## Ti5MoZn4 (P4/mmm, no. 123)
r²SCAN results
hull distance: 19 meV per atom
cohesive energy E_c: 3.72 eV atom⁻¹
DOS at E_F: 0.55 per eV per atom
γ_band: 13.0 mJ/(mol K²)
density ρ: 6.37 g/cc

## Ba2Ca2Sb2F (I4/mmm, no. 139)
r2SCAN+rVV10 results
hull distance: 21 meV per atom
cohesive energy E_c: 4.05 eV atom⁻¹
DOS at E_F: 0.52 per eV per atom
γ_band: 8.47 mJ/(mol K²)
density ρ: 4.78 g/cc
ΔH_f (incl. SOC): -1.860 eV atom⁻¹

## Ta4Sn (C2/m, no. 12)
r²SCAN results
hull distance: 127 meV per atom
cohesive energy E_c: 6.98 eV atom⁻¹
DOS at E_F: 0.83 per eV per atom
γ_band: 9.75 mJ/(mol K²)
density ρ: 14.95 g/cc
ΔH_f (incl. SOC): 0.031 eV atom⁻¹

## NaPb2AcSe4 (I4/mmm, no. 139)
r2SCAN+rVV10 results
vib. entropy (50 K): 76.0 J/(mol K)
vib. entropy (100 K): 174.4 J/(mol K)
vib. entropy (200 K): 300.0 J/(mol K)
vib. entropy (298 K): 377.6 J/(mol K)
vib. entropy (600 K): 515.2 J/(mol K)
vib. entropy (1000 K): 616.8 J/(mol K)

## Sr3Ca4Mg (P4/mmm)
r²SCAN results
hull distance: 33 meV per atom
cohesive energy E_c: 1.93 eV atom⁻¹
DOS at E_F: 1.13 per eV per atom
γ_band: 21.36 mJ/(mol K²)
density ρ: 2.06 g/cc

## Sr4Zn3Si (Pmm2, no. 25)
r²SCAN results
hull distance: 35 meV per atom
cohesive energy E_c: 2.31 eV atom⁻¹
DOS at E_F: 0.64 per eV per atom
γ_band: 12.08 mJ/(mol K²)
density ρ: 3.89 g/cc

## Zr2Au2In (P4/mbm, no. 127)
r²SCAN results
hull distance: 45 meV per atom
cohesive energy E_c: 4.70 eV atom⁻¹
DOS at E_F: 0.50 per eV per atom
γ_band: 5.95 mJ/(mol K²)
density ρ: 11.14 g/cc
ΔH_f (incl. SOC): -0.613 eV atom⁻¹

## Nb2Co (P-3m1, no. 164), (0001)-plane biaxial strain: -1%
PBEsol+DMFT results
electronic specific heat coefficient: 19.947 mJ/(mol K²)

## RbCeSe2 (R-3m, no. 166)
r2SCAN+rVV10 results
vib. entropy (50 K): 27.2 J/(mol K)
vib. entropy (100 K): 73.2 J/(mol K)
vib. entropy (200 K): 135.2 J/(mol K)
vib. entropy (298 K): 173.6 J/(mol K)
vib. entropy (600 K): 242.4 J/(mol K)
vib. entropy (1000 K): 293.2 J/(mol K)

## L12 ErAl3
r²SCAN results
hull distance: 0.0 meV per atom
DOS at E_F: 0.27 per eV per atom
γ_band: 2.60 mJ/(mol K²)
density ρ: 5.54 g/cc
measured: density = 5.498 g/cm³ (X-ray density)

## AgNiP (F-43m), on the lattice of CuNiP
PBEsol+DMFT results
electronic specific heat coefficient: 4.179 mJ/(mol K²)

## Co2Se (Cmcm, no. 63), using the Co2Te cell parameters
PBEsol+DMFT results
electronic specific heat coefficient: 18.645 mJ/(mol K²)

## Dy3Pt2Ga9 (Immm, no. 71)
r²SCAN results
remark: 4f levels left out
hull distance: 13 meV per atom
DOS at E_F: 0.27 per eV per atom
γ_band: 9.1 mJ/(mol K²)
density ρ: 9.84 g/cc
ΔH_f (incl. SOC): -0.758 eV atom⁻¹

## Ti5Pt4Au (P4/mmm)
r²SCAN results
hull distance: 27 meV per atom
cohesive energy E_c: 5.83 eV atom⁻¹
DOS at E_F: 0.63 per eV per atom
γ_band: 14.8 mJ/(mol K²)
density ρ: 12.91 g/cc
ΔH_f (incl. SOC): -0.875 eV atom⁻¹

## Sb7(PF6)F34 (P-1, no. 2)
r2SCAN+rVV10, harmonic, at constant volume results
remark: relaxed again to a volume 10% smaller than its try's
C_V(298 K) from r2SCAN harmonic phonons: 941 J/(mol K)

## Mg2TiPb (P4/mmm, no. 123)
PBEsol+DMFT results
electronic specific heat coefficient: 11.336 mJ/(mol K²)